Simulation summary

* Ag<sub>3</sub>CuAl<sub>2</sub> (space group P3m1): OFR2 cell volume per atom 16 A^3/atom
* Y<sub>4</sub>Hg<sub>3</sub>Zn (space group P4/mmm), at 8 GPa: HSE06 cell volume per atom 23 A^3/atom
* GeSeS (space group I2<sub>1</sub>2<sub>1</sub>2<sub>1</sub>): HSE06 net magnetic moment μ 0.0 μB/atom
* VCo<sub>15</sub>Ni<sub>4</sub> (space group P4/mmm): r2SCAN J<sub>s</sub> 1.50 T, spin polarization at E<sub>F</sub> -71 %
* ScCo<sub>4</sub>Zn (space group F-43m), neutral Zn-site vacancy, 24-site supercell: HSE06 near-Fermi-level density of states (DOS, window half-width ≈ 0.4 eV) 0.380 states/eV per atom, spin polarization near the Fermi level -12.30 %, total spin magnetic moment of the cell 25.76 μ_B, largest single-site spin moment (m<sub>max</sub>) 1.971 μ_B
* CoMnTe6 (space group R-3): r2SCAN normalized volume derivative of the magnetic moment, (V/M)(dM/dV) 0.61
* CaMgZnGa2 (space group I-4m2): r2SCAN ε<sub>2</sub> at 3 eV excluding the intraband (Drude) term 11, ε<sub>2</sub> at 5 eV excluding the intraband (Drude) term 5.0
* Hf3Fe8Sn (space group R3m): r2SCAN+SOC Sn orbital magnetic moment (spin quantization axis along c) 0.004 μ_B